r2SCAN predicts that Ta8W2Ru (C2/m) has a heat of formation of -0.17 eV atom⁻¹.
LDA predicts that tantalum diarsenide (P6422) has an average volume per atom of 16.2 Å^3/atom.
r2SCAN gives CaRh2Zn3 (P6/mmm) an unscreened intraband plasma energy of 3.32 eV, a minimum principal-axis bare plasma energy ħω_p,min of 2.74 eV, a ħω of the lowest plasmon of 6.31 eV, a −Re(ε)/Im(ε) at a wavelength of 633 nm of 0.23, a total solar absorptance of an opaque surface of 44 % and a light transmittance τv of a 10 nm layer of 34 %.
As measured, ScVO4 (I41/amd) has a density of 3.6 g/cm³. r2SCAN+U gives zircon-type scandium vanadate (I41/amd) a crystallographic density Dx of 3.77 g cm⁻³ and an energy above the lowest-energy combination of other phases of -53 meV/atom.